Calculated properties

| formula | symmetry | case | method | result |
|---|---|---|---|---|
| WNiO4 | C2/m | - | r2SCAN+U | mean electron effective mass 2.70 m_e |
| NaAu2 | Fd-3m | - | PBEsol with spin–orbit coupling | electron phonon coupling lambda 0.23; three lowest branches share of lambda 35 %; superconducting temperature 0.00 K; superconducting temperature anisotropic 0.00 K; Sommerfeld coefficient with phonon enhancement 2.2 mJ/(K² mol of formula units); states of both spins at Fermi level 0.25 per eV per atom |
| RuNb6Ti2 | C2/m | - | r²SCAN | interband ε2 (0.5 eV) 178; interband ε2 (0.75 eV) 83; interband ε2 (1 eV) 46; interband ε2 (1.25 eV) 36; interband ε2 (1.5 eV) 30; interband ε2 (2 eV) 29 |
| (10-10) Mg2Ge surface | P-62m | film thickness 6.2 Å | PBEsol | work function 3.97 eV |
| C5H17N2NaO11P2 | P-1 | - | r2SCAN with spin–orbit coupling | r2SCAN gap with the coupling 4.66 eV |
| HfMnSi | Pnma | - | r²SCAN | largest atomic moment 3.05 μB; magnetisation 0.00 T; size of the spin polarisation at Fermi level 0.00 %; lead of parallel spins over the best other order -64 meV per magnetic atom |
| CdAgNaS2 | P3m1 | - | r²SCAN | energy above hull 26 meV/atom; cohesive energy 2.93 eV/atom; density 4.68 g/cm³ |
| C14H8N2O8 | P-1 | - | r2SCAN+rVV10 | electrons per atom (filled shells, C 2p) 2.4; band centre from the valence band top (filled shells, C 2p) -5.12 eV; electrons per atom (filled shells, H 1s) 0.6; band centre from the valence band top (filled shells, H 1s) -5.50 eV; electrons per atom (filled shells, O 2p) 4.6; band centre from the valence band top (filled shells, O 2p) -3.12 eV |
| AgSrTe2S4 | I-42m | - | r²SCAN | interband ε2 (0.5 eV) 44; interband ε2 (0.75 eV) 40; interband ε2 (1 eV) 48; interband ε2 (1.25 eV) 29; interband ε2 (1.5 eV) 17; interband ε2 (2 eV) 9.8 |
| Ce4Te3S4 | C2/m | - | r2SCAN+rVV10 | energy above hull 26 meV/atom; cohesive energy 5.38 eV/atom; density 5.21 g/cm³; formation energy with spin-orbit coupling -1.988 eV/atom |
| Ga12AuY4 | Im-3m | - | r²SCAN | volume 18.9 Å³/atom |
| Al2WO6 | P42/mnm | - | r²SCAN | mean longitudinal polar phonon 95 meV |